First-principles data

Task: estimate the r2SCAN result for Pt₂Rh₃V (Cmmm).
Answer: g(EF) 0.83 per eV per atom